Within HSE06, Cl on O's site next to interstitial H in α-Al2O3 (space group R-3c) (remark: shallow levels aren't counted) is found to have a lowest stable charge of 0 e.
Ta on W's site next to a vacancy of W in 2H-WS2 (space group P63/mmc) was studied in HSE06 (remark: Ta_W–v_W(-3) may not be converged; shallow levels aren't counted), where its lowest stable charge equals -3 e.